Computed values

At the r²SCAN+rVV10 level, indium monotelluride (R3m, rhombohedral) (600 K) shows a κ-weighted median phonon group velocity for transport along the most conductive direction of 1.2 km s⁻¹ and a median τ of heat-carrying phonons along the κ_max direction of 25 ps.

According to r²SCAN+rVV10, Rb2PdTe2 (Immm, orthorhombic) (300 K) has a κ-weighted median phonon group velocity for transport along the most conductive direction of 2.0 km s⁻¹ and a median τ of heat-carrying phonons along the κ_max direction of 9.7 ps.

At the r²SCAN+rVV10 level, 2H-lanthanum dibromide (P63/mmc, hexagonal) (600 K) shows a κ-weighted median phonon group velocity for transport along the most conductive direction of 1.4 km s⁻¹ and a median τ of heat-carrying phonons along the κ_max direction of 6.9 ps.

At the r²SCAN+rVV10 level, CrV2S6 (P2/c, monoclinic) (300 K) shows a κ-weighted median phonon group velocity for transport along the most conductive direction of 2.5 km s⁻¹ and a median τ of heat-carrying phonons along the κ_max direction of 12 ps.

At the r²SCAN+U level, Ba2FeO3F (P4/nmm) (at 600 K) shows a median heat-carrier speed in the least thermally conductive direction of 2.0 km s⁻¹ and a median heat-carrier lifetime in the least thermally conductive direction of 10 ps.

At the r²SCAN+rVV10 level, Mg2Cd3TeS4 (I-4m2, tetragonal) (300 K) shows a median heat-carrier speed in the least thermally conductive direction of 1.7 km s⁻¹ and a median heat-carrier lifetime in the least thermally conductive direction of 150 ps.

At the r²SCAN+rVV10 level, BeTe (R-3m) (at 300 K) shows a κ-weighted median phonon group velocity for transport along the most conductive direction of 2.0 km s⁻¹ and a median τ of heat-carrying phonons along the κ_max direction of 27 ps.

According to r²SCAN+rVV10, BaSr3Bi2O (I4mm, tetragonal) (300 K) has a κ-weighted median phonon group velocity for transport along the most conductive direction of 1.4 km s⁻¹ and a median τ of heat-carrying phonons along the κ_max direction of 12 ps.